Within PBEsol+DMFT at 600 K with a fixed double counting, paramagnetic, Nb₃Fe₈Zn (No. 156) (double counting: fixed, bands: pbesol, kelvin: 600) is found to have a calculated paramagnetic-phase band gap from dynamical mean-field theory of 0.0 eV, a m*/m_band (DMFT) of 2.02, a DMFT Sommerfeld coefficient per mole of formula units of 108.8 mJ/(mol K²), a largest screened local moment along one axis from paramagnetic DMFT of 0.92 Bohr magnetons and a maximum root-mean-square z component of the instantaneous local moment in DMFT of 2.01 Bohr magnetons.
Li₈NbSe₆ (No. 148) (double counting: fixed, bands: r2scan, kelvin: 600) was studied in r²SCAN+DMFT at 600 K with a fixed double counting, paramagnetic, where its calculated paramagnetic-phase band gap from dynamical mean-field theory equals 0.0 eV, its largest screened local moment along one axis from paramagnetic DMFT equals 0.94 Bohr magnetons and its maximum root-mean-square z component of the instantaneous local moment in DMFT equals 1.72 Bohr magnetons.
Co2Ti4N3 (P4/mmm) (double counting: fixed, bands: r2scan, kelvin: 600) was studied in r²SCAN+DMFT at 600 K with a fixed double counting, paramagnetic, where its calculated paramagnetic-phase band gap from dynamical mean-field theory equals 0.0 eV, its m*/m_band (DMFT) equals 1.30, its DMFT Sommerfeld coefficient per mole of formula units equals 12.7 mJ/(mol K²), its largest screened local moment along one axis from paramagnetic DMFT equals 0.20 Bohr magnetons and its maximum root-mean-square z component of the instantaneous local moment in DMFT equals 1.57 Bohr magnetons.